Computed values

Crystal	Space group	Theory	Incompressibility [GPa]
GaBSi4P2	I-4	PET-OMat-S+D3(BJ) (machine-learned potential)	99